DFT results

Formula	Symmetry	Functional	Unit cell volume [Å³]	Number of atoms in the cell
V6ZnAu	Pm-3	r2SCAN	110.2	8